At the Boltzmann equation in r2SCAN+rVV10 level, ScInTe3 (space group Cmc2_1) shows a fraction of the phonon thermal conductivity carried by interband tunneling at 300 K (r2SCAN BTE) of 2.00 %, a worst-direction phonon thermal conductivity k_ph at 300 K (Boltzmann transport, r2SCAN) of 0.64 W m-1 K-1, an average relative linewidth ⟨Γ/ω⟩ at 300 K from the r2SCAN phonon Boltzmann equation of 1.70 % and an isotropically averaged lattice contribution to the thermal conductivity at 300 K (vdW-corrected r2SCAN) of 2.56 W m-1 K-1.

According to Boltzmann equation in r2SCAN, Co2Al4O9 (space group C2/m) has a fraction of the phonon thermal conductivity carried by interband tunneling at 300 K (r2SCAN BTE) of 2.00 %, a lattice thermal conductivity anisotropy ratio κ_max/κ_min at 300 K (BTE, r2SCAN) of 1.69, a lattice thermal conductivity along the least conductive direction at 300 K (r2SCAN) of 34.0 W m-1 K-1, an average relative linewidth ⟨Γ/ω⟩ at 300 K from the r2SCAN phonon Boltzmann equation of 0.40 % and an average κ_L at 300 K (BTE, r2SCAN) of 45.49 W m-1 K-1.

According to Boltzmann equation in r2SCAN+D4, Ge2SeS (space group Pmc2_1) has a fraction of the phonon thermal conductivity carried by interband tunneling at 300 K (r2SCAN BTE) of 2.00 %, an average κ_L at 300 K (BTE, r2SCAN) of 4.92 W m-1 K-1, a mean phonon Γ/ω (r2SCAN+vdW, 300 K) of 1.2 %, a worst-direction phonon thermal conductivity k_ph at 300 K (Boltzmann transport, r2SCAN) of 1.62 W m-1 K-1 and a lattice thermal conductivity anisotropy κ_max/κ_min at 300 K (dispersion-corrected r2SCAN) of 6.

At the Boltzmann equation in r2SCAN level, Zn3Sn2O7 (space group Cmc21) shows a fraction of the phonon thermal conductivity carried by interband tunneling at 300 K (r2SCAN BTE) of 10.11 %, a lattice thermal conductivity anisotropy ratio κ_max/κ_min at 300 K (BTE, r2SCAN) of 1.04, a worst-direction phonon thermal conductivity k_ph at 300 K (Boltzmann transport, r2SCAN) of 5.84 W m-1 K-1, an average relative linewidth ⟨Γ/ω⟩ at 300 K from the r2SCAN phonon Boltzmann equation of 2.11 % and an average κ_L at 300 K (BTE, r2SCAN) of 5.99 W m-1 K-1.

At the Boltzmann equation in r2SCAN level, Hf2TiO6 (space group P42/mnm) shows a fraction of the phonon thermal conductivity carried by interband tunneling at 300 K (r2SCAN BTE) of 7.58 %, a lattice thermal conductivity anisotropy ratio κ_max/κ_min at 300 K (BTE, r2SCAN) of 1.16, a worst-direction phonon thermal conductivity k_ph at 300 K (Boltzmann transport, r2SCAN) of 7.11 W m-1 K-1, a r2SCAN average phonon linewidth-to-frequency ratio at 300 K of 3.2 % and a κ_l,avg at T = 300 K (r²SCAN) of 7.5 W m-1 K-1.

At the Boltzmann equation in r2SCAN level, Al2SiTe (space group I-42d) shows a fraction of the phonon thermal conductivity carried by interband tunneling at 300 K (r2SCAN BTE) of 0.67 %, a lattice thermal conductivity anisotropy ratio κ_max/κ_min at 300 K (BTE, r2SCAN) of 1.09, a worst-direction phonon thermal conductivity k_ph at 300 K (Boltzmann transport, r2SCAN) of 14.72 W m-1 K-1, an average relative linewidth ⟨Γ/ω⟩ at 300 K from the r2SCAN phonon Boltzmann equation of 0.67 % and an average κ_L at 300 K (BTE, r2SCAN) of 15.63 W m-1 K-1.

According to Boltzmann equation in r2SCAN, delafossite AgAlO2 (space group R-3m) has a fraction of the phonon thermal conductivity carried by interband tunneling at 300 K (r2SCAN BTE) of 0.41 %, a lattice thermal conductivity anisotropy ratio κ_max/κ_min at 300 K (BTE, r2SCAN) of 1.23, a worst-direction phonon thermal conductivity k_ph at 300 K (Boltzmann transport, r2SCAN) of 37.76 W m-1 K-1, an average relative linewidth ⟨Γ/ω⟩ at 300 K from the r2SCAN phonon Boltzmann equation of 0.86 % and a κ_l,avg at T = 300 K (r²SCAN) of 43.4 W m-1 K-1.

At the Boltzmann equation in r2SCAN level, Zr3GeO8 (space group I-42m) shows a fraction of the phonon thermal conductivity carried by interband tunneling at 300 K (r2SCAN BTE) of 11.00 %, a ratio of the largest to the smallest principal lattice thermal conductivity at 300 K calculated with r2SCAN of 1.27, a lattice thermal conductivity along the least conductive direction at 300 K (r2SCAN) of 3.82 W m-1 K-1, a r2SCAN average phonon linewidth-to-frequency ratio at 300 K of 2.3 % and an average κ_L at 300 K (BTE, r2SCAN) of 4.52 W m-1 K-1.

At the Boltzmann equation in r2SCAN level, BaLa2ZnO5 (space group I4/mcm) shows a fraction of the phonon thermal conductivity carried by interband tunneling at 300 K (r2SCAN BTE) of 18.93 %, a lattice thermal conductivity anisotropy ratio κ_max/κ_min at 300 K (BTE, r2SCAN) of 1.16, a worst-direction phonon thermal conductivity k_ph at 300 K (Boltzmann transport, r2SCAN) of 2.38 W m-1 K-1, a r2SCAN average phonon linewidth-to-frequency ratio at 300 K of 3.6 % and an average κ_L at 300 K (BTE, r2SCAN) of 2.51 W m-1 K-1.

According to Boltzmann equation in r2SCAN, Cd2SnSiAs4 (space group I-4) has a fraction of the phonon thermal conductivity carried by interband tunneling at 300 K (r2SCAN BTE) of 1.19 %, a lattice thermal conductivity anisotropy ratio κ_max/κ_min at 300 K (BTE, r2SCAN) of 1.11, a worst-direction phonon thermal conductivity k_ph at 300 K (Boltzmann transport, r2SCAN) of 5.67 W m-1 K-1, an average relative linewidth ⟨Γ/ω⟩ at 300 K from the r2SCAN phonon Boltzmann equation of 1.21 % and a κ_l,avg at T = 300 K (r²SCAN) of 6.09 W m-1 K-1.

According to Boltzmann equation in r2SCAN, Cu2InAlS4 (space group I-4) has a fraction of the phonon thermal conductivity carried by interband tunneling at 300 K (r2SCAN BTE) of 2.05 %, a lattice thermal conductivity anisotropy ratio κ_max/κ_min at 300 K (BTE, r2SCAN) of 1.10, a lattice thermal conductivity along the least conductive direction at 300 K (r2SCAN) of 5.88 W m-1 K-1, an average relative linewidth ⟨Γ/ω⟩ at 300 K from the r2SCAN phonon Boltzmann equation of 3.58 % and an average κ_L at 300 K (BTE, r2SCAN) of 6.29 W m-1 K-1.